Computed values

Formula, Symmetry, System, Functional, Remark, Result
aluminum orthovanadate, P63mc, electrons as charge carriers, HSE06 with spin–orbit coupling, -, Seebeck coefficient at 600 K and a carrier concentration of 1e+18 cm⁻³ -784 μV/K; Seebeck coefficient at 600 K and a carrier concentration of 1e+19 cm⁻³ -585 μV/K; Seebeck coefficient at 600 K and a carrier concentration of 1e+20 cm⁻³ -387 μV/K; Seebeck coefficient at 600 K and a carrier concentration of 1e+21 cm⁻³ -191 μV/K
Ba2FeO5Sc, P21/m, -, HSE, -, electronic part of the relative permittivity (εel) 4.01; n 2.00; optical birefringence 0.021; reflectance R (hν < Eg) 0.112; electronic polarisability 16.7 Å³ per formula unit
AgLi2O12P4, P-1, -, r²SCAN, -, total magnetic moment per atom 0.00 μB/atom
IrPTe, Pbca, point defect O_P, r²SCAN with HSE06 band edges, -, emission linewidth at room temperature for hole capture by the 0 charge state 0.23 eV
Ca10Li2S18Si4Sr5, R-3m, -, r²SCAN+rVV10, -, volume per atom 23.2 A^3/atom
MoPt2-type Ni2V, -, "+1.6% biaxial strain parallel to (010), zero out-of-plane strain", r²SCAN, -, lowest ω_opt(Γ) (< 0 if imaginary) 183.4 cm-1
Bi2ClNdO4, P4/mmm, -, r²SCAN, -, n(O 2p) per atom summed over filled states 4.9; centroid of the occupied O 2p PDOS (E_VBM = 0) -2.00 eV; n(Cl 3p) per atom summed over filled states 5.6; centroid of the occupied Cl 3p PDOS (E_VBM = 0) -1.73 eV
P3SSe4Y8, R-3m, "point defect V_Y^0 (next to 2 P, 1 S and 3 Se), vs. pure elements, 32 atoms/cell", r²SCAN, -, defect formation energy 2.35 eV
Al6C3N2, R-3m, -, r²SCAN, -, main component Vzz of the EFG tensor at N -0.66 ×10²¹ V/m²; electric field gradient asymmetry η at the nitrogen nucleus 0.00; magnitude of the N quadrupole coupling constant 0.327 MHz; highest pure quadrupole resonance frequency of nitrogen 0.245 MHz
CoO4Te, P21/c, absolute temperature 600 K, r²SCAN+U, -, a-axis phonon thermal conductivity κph 6.2 W/mK; lattice thermal conductivity κl in the b direction 6.9 W/mK; c-axis lattice thermal conductivity 9.3 W/mK
Mo3Ta3W2, Immm, uniaxially strained by +1.6% along [010], GGA-PBEsol, -, volume per atom 16.3 A^3/atom
beta-trilithium tantalate, C2/c, point defect H_i, r²SCAN with HSE06 band edges, -, (1+/1-) level relative to the valence band maximum 4.65 eV; (1+/1-) level's depth below the conduction band minimum 1.56 eV
Y3BiO7, P-1, "(001) surface, ending in half a plane of Bi over O", r²SCAN, -, E_surf 1.28 J/m2
zirconium orthosilicate, I41/amd, "migration of the tin interstitial, zircon-type, net charge 0", r²SCAN, -, migration barrier along [0 0 1] 0.43 eV; upper limit of the migration energy for three-dimensional diffusion 1.86 eV
CSc3, R-3m, -, optB88-vdW, -, density of states within about 0.2 eV of the Fermi energy 1.318 states/eV per atom; average Fermi velocity 1.464 10⁵ m/s
CaSn2F6, P-1, "La on Ca's site, in the growth that favours it most", r²SCAN+rVV10 with HSE06 band edges, -, defect formation energy E^f for a mid-gap Fermi level 0.50 eV
BiIrSe, P213, -, BLYP, doubtful: it includes the strain energy of another functional's geometry, formation energy from the elements -0.02 eV/atom
Cu2HgPbS4, I-42m, at 4 GPa, HSE, -, lowest ω_opt(Γ) (< 0 if imaginary) 41.25 cm-1
As2LaPd2Sr, P-3m1, -, r²SCAN, -, main component Vzz of the EFG tensor at Sr -2.34 ×10²¹ V/m²; electric field gradient asymmetry η at the strontium nucleus 0.00; magnitude of the Sr quadrupole coupling constant 17.2 MHz; highest pure quadrupole resonance frequency of strontium 2.87 MHz; main component Vzz of the EFG tensor at La -0.96 ×10²¹ V/m²; electric field gradient asymmetry η at the lanthanum nucleus 0.00
Fddd TiSi2 (001)/P63/mmc MnTe (0001) junction, -, -, r²SCAN+rVV10, -, shortest interfacial contact distance 2.56 Å; interfacial dipole -1.72 eV
CeOCl, P4/nmm, -, r²SCAN+U shifted to the HSE06 gap, -, real part of the refractive index at 589 nm with the electric field perpendicular to c 1.99; refractive index along the c axis at 589 nm 1.95
ordered GaTe0.5Se0.5, P63mc, "isolated sheet, 3-layer", HLE16, -, electron band mass 0.22 mₑ
Ag2Ga2TeSe3, C2, -, r²SCAN, -, "largest eigenvalue of κ_lat (r2SCAN, phonon BTE, T = 300 K) 0.90 W/mK"
Fe4Pd15Te, P4/mmm, -, r²SCAN with spin–orbit coupling, -, anisotropy constant K -0.38 MJ/m³; magnetocrystalline energy -0.18 meV per magnetic atom; spin magnetization 0.69 T